Calculated properties

Crystal	Space group	Method	Result
hexagonal terbium iron antimonide Tb6FeSb2	P-62m	r²SCAN+rVV10	mean Tb Bader volume 22.1 Å³; mean Fe Bader volume 31.5 Å³; mean Sb Bader volume 39.2 Å³
tetragonal LaSc2Pd9 intermetallic	P4/mmm	r²SCAN	mean La Bader volume 17.8 Å³; mean Sc Bader volume 10.0 Å³; mean Pd Bader volume 18.0 Å³
tetragonal Ba2ZnBi5 intermetallic	I4mm	r²SCAN+rVV10	mean Ba Bader volume 28.5 Å³; mean Zn Bader volume 24.2 Å³; mean Bi Bader volume 38.3 Å³
trigonal cesium bismuth protactinium oxide Cs3BiPa2O9	P-3m1	r²SCAN	mean Cs Bader volume 27.3 Å³; mean Bi Bader volume 13.4 Å³; mean Pa Bader volume 15.7 Å³; mean O Bader volume 14.0 Å³
orthorhombic K(H2S)(SH)	Cmc2_1	r²SCAN+rVV10	mean K Bader volume 21.7 Å³; mean H Bader volume 5.8 Å³; mean S Bader volume 30.9 Å³
triclinic C12H19BiCl2N2	P-1	r²SCAN+rVV10	mean N Bader volume 9.1 Å³; mean H Bader volume 6.7 Å³; mean C Bader volume 9.9 Å³; mean Bi Bader volume 22.4 Å³; mean Cl Bader volume 31.8 Å³
monoclinic barium cadmium antimonide Ba3Cd2Sb4	C2/m	r²SCAN+rVV10	mean Ba Bader volume 29.2 Å³; mean Cd Bader volume 24.8 Å³; mean Sb Bader volume 44.0 Å³
tetragonal Hf2AgIn3 intermetallic	P4/mmm	r²SCAN	mean Hf Bader volume 18.6 Å³; mean Ag Bader volume 19.7 Å³; mean In Bader volume 22.7 Å³